Computed values

Calculations on SnS$_2$ [I-42d, tetragonal] with r²SCAN yield a volume of the conventional unit cell (12 atoms) of 345.3 Å³.

With r²SCAN, we obtain for Sc2TaB6 [P6/mmm] a volume of the conventional unit cell of 85.95 Å³ and a number of atoms in the cell of 9.

Calculations on SrInSn$_4$ [Immm, orthorhombic] with PET-OMAD-S (machine-learned potential) yield a volume of the conventional unit cell (12 atoms) of 337.7 Å³.

With AM05, we obtain for PdSn2 [Pnnm] a volume of the conventional unit cell of 132.1 Å³, a number of formula units Z of 2 and a volume per atom of 22.02 Å³.

Calculations on HfFe$_3$Al$_2$ [Cmmm, orthorhombic] with GGA-PBEsol yield a volume of the conventional unit cell (12 atoms) of 152.5 Å³.

With rev-vdW-DF2, we obtain for SbH$_3$ [Ama2, orthorhombic] (remark: doubtful) a volume of the conventional unit cell (16 atoms) of 293.0 Å³.

Calculations on AuS2 [Fmmm] with r2SCAN+rVV10 yield a volume of the conventional unit cell (Z = 4) of 265.4 Å³.

Calculations on TiSnPtS$_6$ [P3m1, trigonal] with HSE06+D3(BJ) yield a volume of the conventional unit cell of 172.9 Å³ and a number of atoms in the cell of 9.

Calculations on tetragonal YOCl [P4/nmm, tetragonal] with r2SCAN+rVV10 yield a volume of the conventional unit cell of 99.96 Å³ and a number of formula units Z of 2.

With r²SCAN, we obtain for MnFeAl2 [Pmmm] a volume of the conventional unit cell (Z = 1) of 53.00 Å³.

Calculations on Li2SO4·H2O [P21] with r2SCAN+D4 yield a volume of the conventional unit cell of 200.4 Å³ and a number of atoms in the cell of 20.

Calculations on Mg$_3$Sr [Fm-3m, cubic] with MS-B86bl yield a volume of the conventional unit cell of 468.4 Å³ and a number of atoms in the cell of 16.

With r²SCAN, we obtain for TmCu4Ag [F-43m, cubic] a volume of the conventional unit cell (Z = 4) of 347.0 Å³.

Calculations on Pd2Ge [P63/mmc] with r2SCAN-L yield a volume of the conventional unit cell (6 atoms) of 91.60 Å³.

With r2SCAN+rVV10, we obtain for LaIrCl [R-3m, rhombohedral] a volume of the conventional unit cell (hexagonal axes) of 467.8 Å³, a number of atoms in the cell of 18 and a volume per atom of 25.99 Å³.

With GGA-PBEsol, we obtain for spinel NiCo$_2$S$_4$ a volume of the conventional unit cell of 777.7 Å³, a number of formula units Z of 8 and a volume per atom of 13.89 Å³.

With r²SCAN, we obtain for Rh$_2$Sb [Pnma, orthorhombic] a volume of the conventional unit cell (12 atoms) of 193.3 Å³.

With LDA, we obtain for ScPt$_5$Si [P4/mmm, tetragonal] a volume of the conventional unit cell of 106.4 Å³ and a number of atoms in the cell of 7.

Calculations on La$_2$Hf$_2$O$_7$ [Cmc2$_1$, orthorhombic] with r²SCAN yield a volume of the conventional unit cell of 640.2 Å³, a number of atoms in the cell of 44 and a volume per atom of 14.55 Å³.

With r²SCAN, we obtain for Ca3Ge2P4 [P21/c] a volume of the conventional unit cell of 816.1 Å³, a number of formula units Z of 4 and a volume per atom of 22.67 Å³.

Calculations on Co$_2$Sn$_3$ [C2/c, monoclinic] with r²SCAN yield a volume of the conventional unit cell (Z = 4) of 379.6 Å³.

Calculations on PbAc2I2 [R-3m] with r2SCAN+rVV10 yield a volume of the conventional unit cell (hexagonal axes, 15 atoms) of 664.8 Å³.

With GGA-PBEsol, we obtain for Pd2Si [Fm-3m] a volume of the conventional unit cell (12 atoms) of 180.9 Å³.

With r²SCAN, we obtain for Ti$_3$Ta$_2$Ge$_3$ [P6$_3$/mcm, hexagonal] a volume of the conventional unit cell (16 atoms) of 266.7 Å³.